Q: What does DFT (r2SCAN) give for orthorhombic AsBBaRh3 (Cmcm)?
A: The absorption of a small sphere in water (400 to 700 nm) is 15 μm²/μm³ and the absorption of a small sphere in water (700 to 1350 nm) is 4.3 μm²/μm³.

Q: What does DFT (r2SCAN) give for trigonal ordered Rb0.5K0.5CdAs (11-20) (P-3m1) (6.8-Å-thick slab)?
A: The surface electron affinity is 3.31 eV.